First-principles data

formula; space group; method; result; expt.
orthorhombic AgLi₂TaTe₄; I222, no. 23; r²SCAN+rVV10; "density ρ 5.70 g/cm^3; cohesive energy per atom 3.66 eV/atom"; -
monoclinic strontium metaniobate (SrNb₂O₆); P2₁/c, no. 14; r2SCAN; "density ρ 5.14 g/cm^3; E_compound − E_competing phases -32 meV/atom; cohesive energy per atom 6.65 eV/atom"; density 5.11 g/cm³ (monoclinic, 298 K)
tetragonal IrRhSn₂Ta₂; I4̄2d, no. 122; r2SCAN; "density ρ 12.61 g/cm^3; E_compound − E_competing phases -1 meV/atom; cohesive energy per atom 6.41 eV/atom"; -
cubic CaK₄O₁₂U₃; Im3̄m, no. 229; r2SCAN; "density ρ 5.75 g/cm^3; E_compound − E_competing phases -19 meV/atom; cohesive energy per atom 5.86 eV/atom"; -
rhombohedral indium sulfide (In₂S₃); R3̄c, no. 167; r²SCAN+rVV10; "density ρ 4.91 g/cm^3; E_compound − E_competing phases 9 meV/atom; cohesive energy per atom 3.67 eV/atom"; "In2S3 (I41/amd): cohesive energy 3.45 eV per atom (heats of formation); In2S3 (β, I41/amd): density 4.61 g/cm³"
MnTcO3; R3c; r²SCAN+U+rVV10; "density ρ 6.08 g/cm^3; E_compound − E_competing phases -1 meV/atom"; -
orthorhombic Fe₂S₂Se; Imm2, no. 44; r²SCAN+rVV10; "density ρ 3.97 g/cm^3; cohesive energy per atom 4.15 eV/atom"; -
monoclinic Ni₃Pd₃Te₄; Cm, no. 8; r2SCAN; "density ρ 9.20 g/cm^3; cohesive energy per atom 3.76 eV/atom; density of states at the Fermi energy 0.70 per eV per atom"; -
hexagonal Al₃AuTh₂; P6/mmm, no. 191; r2SCAN; "density ρ 8.75 g/cm^3; E_compound − E_competing phases 1 meV/atom; cohesive energy per atom 4.94 eV/atom; density of states at the Fermi energy 0.73 per eV per atom"; -
tetragonal AuLiTe; P4/nmm, no. 129; r2SCAN; "density ρ 7.95 g/cm^3; cohesive energy per atom 2.84 eV/atom"; -
trigonal LiO₆SbTe; P312, no. 149; r²SCAN+rVV10; "density ρ 5.45 g/cm^3; cohesive energy per atom 4.17 eV/atom"; -
orthorhombic boron thiophosphate (BPS₄); I222, no. 23; rev-vdW-DF2; "density ρ 2.18 g/cm^3; E_compound − E_competing phases -11 meV/atom"; density 2.12 g/cm³ (α, orthorhombic, calculated from measured lattice parameters, X-ray)